{"compound": "Ta2HfTe6", "space_group": "C2/m", "method": "vdW-DF-cx", "conventional cell volume (Z = 2) [Å³]": 481.1, "volume per atom [Å³]": 26.73}
{"compound": "GaB5N5P", "space_group": "P3m1", "method": "DFT (PBE)", "volume of the conventional unit cell (12 atoms) [Å³]": 93.52}